Computed values

According to r2SCAN meta-GGA, olivine-type NaEuGeO4 has a bulk over shear modulus of 2.17, a longitudinal sound speed of 5.26 km/s, a transverse sound speed of 2.81 km/s, a mean sound speed of 3.14 km/s, a Debye temperature of 385 K and a minimum lattice thermal conductivity of 1.0 W/(m K).
According to r2SCAN meta-GGA, Ti3CoPd2 in No. 123 has a wavelength (dip in reflectance) of 520 nm and a reflectance (dip in reflectance) of 42 %.
At the r2SCAN meta-GGA level, CaPd4In6 in No. 187 shows a states at the Fermi level of 0.34 per eV per atom.
At the r2SCAN meta-GGA level, MgAg2Zn2 in P4/mbm shows a field gradient Vzz (Mg) of 1.24 ×10²¹ V/m², a field gradient's asymmetry (Mg) of 0.00, a quadrupole coupling size (Mg) of 5.95 MHz, a highest NQR line (Mg) of 1.78 MHz, a field gradient Vzz (Ag) of 4.56 ×10²¹ V/m² and a field gradient's asymmetry (Ag) of 0.14.
At the r2SCAN+rVV10 level, Rb8O3Br2 in No. 186 shows a formation energy of -1.31 eV/atom.
According to DFT (PBEsol), AgCuAl2 in No. 119 (remark: doubtful) has a resistivity times mean free path, ρλ (along c) of 9.158 10⁻¹⁶ Ω m².
According to r2SCAN+rVV10, Na2NpGeTe4 in No. 10 has an electrons per atom (filled shells, Te 5s) of 1.7, a band centre from the valence band top (filled shells, Te 5s) of -10.52 eV, an electrons per atom (filled shells, Te 5p) of 4.5 and a band centre from the valence band top (filled shells, Te 5p) of -1.96 eV.
At the r2SCAN meta-GGA level, NiIrSi2 in No. 26 shows a field gradient Vzz (Ni) of -2.41 ×10²¹ V/m², a field gradient's asymmetry (Ni) of 0.91, a quadrupole coupling size (Ni) of 9.43 MHz and a highest NQR line (Ni) of 5.33 MHz.